First-principles data

Cu4PdZr [No. 216]; PBEsol; unit cell volume: 317.7 Å³; number of formula units Z: 4
ZrPt2S4Se2 [Cm]; r²SCAN+rVV10; unit cell volume: 387.9 Å³; number of formula units Z: 2